DFT results

IrTe<sub>6</sub>I<sub>3</sub> (R-3c, no. 167) was studied in DFT-LDA, where its volume of the unit cell (hexagonal axes, Z = 6) equals 1945 Å³.